Computed values

| Formula | Space group | Functional | Result |
|---|---|---|---|
| Au3 Cu1 Y3 | Imm2, #44 | r²SCAN | nearest-neighbour Cu–Au distance 2.47 angstrom; minimum Au–Au interatomic distance 2.84 angstrom; nearest-neighbour Y–Cu distance 2.85 angstrom; nearest-neighbour Y–Au distance 2.97 angstrom |
| Cr1 Pt2 V1 | Cmmm, #65 | r²SCAN | nearest-neighbour Cr–Pt distance 2.72 angstrom; nearest-neighbour V–Pt distance 2.72 angstrom |
| As2 Co1 La1 Rh1 | P4/nmm, #129 | r²SCAN | nearest-neighbour Co–As distance 2.44 angstrom; nearest-neighbour Rh–As distance 2.45 angstrom; nearest-neighbour La–Co distance 3.20 angstrom |
| ordered Mg0.8Zn0.2Pt | P4/mmm, #123 | r²SCAN | nearest-neighbour Pt–Zn distance 2.64 angstrom; nearest-neighbour Mg–Pt distance 2.73 angstrom |